Computed values

Formula	Space group	Theory	Remark	Result
InGaBi₂	P3m1, #156	LDA	-	cell volume V 136.7 Å³; number of atoms in the cell 4; volume per atom 34.17 Å³
CdBe7Ge7SiN16	P1	r2SCANh	-	cell volume V 303.7 Å³; number of formula units Z 1
Y₄Zr	I4/m, #87	HISS	-	cell volume V 317.3 Å³; number of formula units Z 2
SnPb₅S₆	P3̄1m, #162	HISS	-	cell volume V (12 atoms) 319.2 Å³
Rb₃RuO₄	I4̄2m, #121	r²SCAN	-	cell volume V 342.6 Å³; number of atoms in the cell 16
NiNb₂O₆	Cmmm, #65	PBEsol	not the ground state	cell volume V (36 atoms) 399.3 Å³
Pb₂HgSTe₂	P3m1, #156	PET-MAD-S 1.6 (machine-learned potential)	-	cell volume V (Z = 1) 236.2 Å³
NaLiV2Mo2O12	C2/m	r2SCAN+rVV10	-	cell volume V 878.4 Å³; number of formula units Z 4